Computed values

r2SCAN+rVV10 predicts that Ni<sub>6</sub>In<sub>2</sub>N (space group Fm-3m) has a unit cell volume (36 atoms) of 422.3 Å³.

LDA predicts that RuWP<sub>2</sub> (space group P6<sub>3</sub>/mmc) has a unit cell volume of 111.4 Å³ and a number of atoms in the cell of 8.

PET-OMat-S (machine-learned potential) predicts that InB2P2Sb (space group P3m1) has a unit cell volume of 110.3 Å³ and a number of formula units Z of 1.

r2SCAN gives MnZr<sub>3</sub>S<sub>6</sub> (space group Cmc2<sub>1</sub>) a unit cell volume of 784.8 Å³, a number of atoms in the cell of 40 and a volume per atom of 19.62 Å³.

r2SCAN predicts that Cu<sub>4</sub>Sn<sub>2</sub>S<sub>5</sub> (space group R-3m) has a unit cell volume (hexagonal axes, 33 atoms) of 622.7 Å³.

PET-MAD-S 1.6 (machine-learned potential) gives TaTi<sub>3</sub>Zn<sub>2</sub>Si<sub>2</sub> (space group Fmm2) a unit cell volume of 477.8 Å³, a number of atoms in the cell of 32 and a volume per atom of 14.93 Å³.

HSE06 gives Tl<sub>3</sub>AsO<sub>4</sub> (space group Imm2) a unit cell volume (16 atoms) of 332.2 Å³.

optPBE-vdW gives LaCuAs (space group P6<sub>3</sub>/mmc) a unit cell volume (Z = 2) of 131.9 Å³.

r2SCAN predicts that Ba<sub>2</sub>BiV<sub>3</sub>O<sub>11</sub> (space group P2<sub>1</sub>/c) has a unit cell volume (68 atoms) of 1065 Å³.

PBEsol+D3(BJ) gives Ag2ZnSnS4 (space group Pc) a unit cell volume of 346.9 Å³ and a number of atoms in the cell of 16.

rev-vdW-DF2 predicts that 2H-SnS2 (space group P-3m1) has a unit cell volume (Z = 1) of 69.02 Å³.

HSE06 gives BeGeP<sub>2</sub> (space group I-42d) a unit cell volume of 278.1 Å³ and a number of atoms in the cell of 16.